## Y4HfC4N (#87)
PET-OMat-S (machine-learned potential) results
elastic stiffness coefficient c44: 85.75 GPa
highest Γ-point phonon frequency of the simulation cell: 496.1 cm^-1
enthalpy of mixing ΔH_mix from the I4/m end members Y4HfN5 and Y4HfC5: 4.712 meV/atom
Voigt-Reuss-Hill Poisson ratio ν_VRH: 0.251
longitudinal sound speed in the polycrystalline material: 6.219 km/s
polycrystalline shear wave velocity: 3.584 km/s